First-principles data

At the r²SCAN level, SrCuZnAl3 (P-6m2) shows a phonon-limited resistivity at 300 K along the best direction in r2SCAN of 9.51 μΩ cm, a ratio of the highest to the lowest resistivity by direction in r2SCAN of 1.25, a phonon-limited resistivity at 77 K by Ziman's formula in r2SCAN of 1.52 μΩ cm, a rise of the phonon-limited resistivity with temperature at 300 K in r2SCAN of 0.376 % per K, a Drude lifetime of the electrons at 300 K in r2SCAN of 16.1 fs and a plasma energy in r2SCAN of 5.27 eV.

According to SevenNet-0 (machine-learned potential), GdNiAs (P6_3/mmc, No. 194) (lattice fixed to that of LaNiAs) has a lowest optical phonon at the zone centre (negative if imaginary) of 52.67 cm⁻¹.